Calculations on electron transport in CaSr4S5 (I4/mmm, no. 139) with r2SCAN + SOC yield a maximum S²σ/τ at room temperature of 10 ×10¹⁰ W/(m K² s), a maximum S²σ/τ at 600 K of 25 ×10¹⁰ W/(m K² s) and a maximum S²σ/τ at 900 K of 45 ×10¹⁰ W/(m K² s).
Calculations on electron transport in MgAgAs-type SnAuSc with r2SCAN + SOC (remark: The undoped crystal's own electrons and holes change the coefficient by 10 μV/K or more up to 10¹⁹ per cm³ at 300 K, up to 10²⁰ at 600 K and up to 10²⁰ at 900 K, and the second set's often at heavier doping and lower temperature too. Those values hang on the gap, and on giving electrons and holes the same relaxation time. r2SCAN usually makes a gap too narrow. HSE06 gives these bands a gap of 0.17 eV) yield a maximum S²σ/τ at room temperature of 14 ×10¹⁰ W/(m K² s), a maximum S²σ/τ at 600 K of 36 ×10¹⁰ W/(m K² s) and a maximum S²σ/τ at 900 K of 60 ×10¹⁰ W/(m K² s).
Calculations on electron transport in Ag3PSe4 (Pmn2_1, no. 31) with HSE06 + SOC yield a maximum power factor per unit relaxation time (PF/τ) for Seebeck magnitudes ≥ 100 μV/K at room temperature of 1.7 ×10¹⁰ W/(m K² s), a maximum power factor per unit relaxation time (PF/τ) for Seebeck magnitudes ≥ 100 μV/K at 600 K of 4.8 ×10¹⁰ W/(m K² s) and a maximum power factor per unit relaxation time (PF/τ) for Seebeck magnitudes ≥ 100 μV/K at 900 K of 18 ×10¹⁰ W/(m K² s).
With HSE06 + SOC, we obtain for holes in Sc2Te3 (P-31c) a maximum S²σ/τ at room temperature of 3.5 ×10¹⁰ W/(m K² s), a maximum S²σ/τ at 600 K of 10 ×10¹⁰ W/(m K² s) and a maximum S²σ/τ at 900 K of 18 ×10¹⁰ W/(m K² s).